DFT results

Te vacancy in gamma-TeO2 [P212121] (in the growth that favours it most) was studied in r²SCAN with HSE06 band edges, where its energy of formation for net charge +1 with the electron chemical potential at the VBM equals 3.69 eV, its energy of formation for net charge 0 with the electron chemical potential at the VBM equals 4.41 eV, its energy of formation for net charge -1 with the electron chemical potential at the VBM equals 6.76 eV, its energy of formation for net charge -2 with the electron chemical potential at the VBM equals 8.10 eV and its energy of formation for net charge -4 with the electron chemical potential at the VBM equals 11.36 eV.
A substitutional silver impurity at the mercury site in α-HgS (in the growth environment that most promotes this defect) was studied in r²SCAN+rVV10 with HSE06 band edges, where its energy of formation for net charge +3 with the electron chemical potential at the VBM equals 0.31 eV, its energy of formation for net charge +2 with the electron chemical potential at the VBM equals 0.62 eV, its energy of formation for net charge 0 with the electron chemical potential at the VBM equals 0.72 eV and its energy of formation for net charge -1 with the electron chemical potential at the VBM equals 1.48 eV.
Within r²SCAN with HSE06 band edges, a substitutional carbon impurity at the aluminum site in wurtzite AlN [P6₃mc, no. 186] (in the growth environment that most promotes this defect) is found to have an energy of formation for net charge +1 with the electron chemical potential at the VBM of 2.05 eV, an energy of formation for net charge 0 with the electron chemical potential at the VBM of 5.95 eV and an energy of formation for net charge -1 with the electron chemical potential at the VBM of 10.08 eV.
Within r²SCAN with HSE06 band edges, aluminum on the boron site in AlB₃Ba₃O₉ [R3̄, no. 148] (in the growth environment that most promotes this defect) (remark: further charges may be stable) is found to have an energy of formation for net charge 0 with the electron chemical potential at the VBM of 1.19 eV.
Within r²SCAN with HSE06 band edges, a substitutional sulfur impurity at the arsenic site in As₄Fe [C222₁, no. 20] (8c site (0.22, 0.48, 0.7), most favorable growth conditions for this defect) is found to have an energy of formation for net charge +1 with the electron chemical potential at the VBM of 0.14 eV and an energy of formation for net charge 0 with the electron chemical potential at the VBM of 1.54 eV.
Within r²SCAN with HSE06 band edges, Mg on Sc's site in Sr2BiScO6 [P21/c] (in the growth that favours it most) (remark: further charges may be stable) is found to have an energy of formation for net charge +2 with the electron chemical potential at the VBM of -0.16 eV, an energy of formation for net charge +1 with the electron chemical potential at the VBM of 0.66 eV, an energy of formation for net charge 0 with the electron chemical potential at the VBM of 1.45 eV and an energy of formation for net charge -1 with the electron chemical potential at the VBM of 2.31 eV.
A hydrogen interstitial in Bi₂O₄Sr [C2/m, no. 12] (in the growth environment that most promotes this defect) was studied in r²SCAN+rVV10 with HSE06 band edges, where its energy of formation for net charge +1 with the electron chemical potential at the VBM equals -1.97 eV and its energy of formation for net charge -1 with the electron chemical potential at the VBM equals 4.49 eV.
In on Sb's site in InSb2S4Cl [C2/m] (site 4i at 0.45 0 0.22, in the growth that favours it most) was studied in r²SCAN+rVV10 with HSE06 band edges (remark: further charges may be stable), where its energy of formation for net charge 0 with the electron chemical potential at the VBM equals 0.71 eV, its energy of formation for net charge -1 with the electron chemical potential at the VBM equals 2.31 eV and its energy of formation for net charge -2 with the electron chemical potential at the VBM equals 3.90 eV.
Within r²SCAN with HSE06 band edges, lanthanum on the aluminum site in AlBeLa₃S₇ [P6₃, no. 173] (in the growth environment that most promotes this defect) is found to have an energy of formation for net charge 0 with the electron chemical potential at the VBM of 1.72 eV, an energy of formation for net charge -1 with the electron chemical potential at the VBM of 4.52 eV, an energy of formation for net charge -2 with the electron chemical potential at the VBM of 7.03 eV, an energy of formation for net charge -3 with the electron chemical potential at the VBM of 10.27 eV and an energy of formation for net charge -4 with the electron chemical potential at the VBM of 13.69 eV.
Within r²SCAN with HSE06 band edges, a substitutional erbium impurity at the terbium site in NOSe₂Tb₃ [C2/m, no. 12] (Wyckoff 4i, x = 0.39, y = 0, z = 0.06, growth conditions giving the defect its lowest formation energy) is found to have an energy of formation for net charge +1 with the electron chemical potential at the VBM of 0.11 eV and an energy of formation for net charge 0 with the electron chemical potential at the VBM of 0.12 eV.
Within r²SCAN+rVV10 with HSE06 band edges, a substitutional holmium impurity at the silver site in Ag₂BaGeSe₄ [I222, no. 23] (in the growth environment that most promotes this defect) (remark: further charges may be stable) is found to have an energy of formation for net charge +2 with the electron chemical potential at the VBM of 2.03 eV and an energy of formation for net charge 0 with the electron chemical potential at the VBM of 2.86 eV.
The oxygen vacancy in Bi₂Mg₄O₉ [P3̄c1, no. 165] (Wyckoff 12g, x = 0.03, y = 0.37, z = 0.92, equilibrium with the decomposition phases) was studied in r²SCAN with HSE06 band edges (remark: further charges may be stable), where its energy of formation for net charge +2 with the electron chemical potential at the VBM equals -1.20 eV, its energy of formation for net charge +1 with the electron chemical potential at the VBM equals -0.03 eV and its energy of formation for net charge 0 with the electron chemical potential at the VBM equals 1.72 eV.